Calculated properties

crystal & symmetry & method & result \\
\hline
VTaSe5 & Pm & DFT-PBE & unit-cell volume 188.6 Å³; number of formula units Z 1 \\
In4YAs5 & I-4m2 & r2SCAN+D3(BJ)-ATM & cell volume 584.6 Å³; number of atoms in the cell 20 \\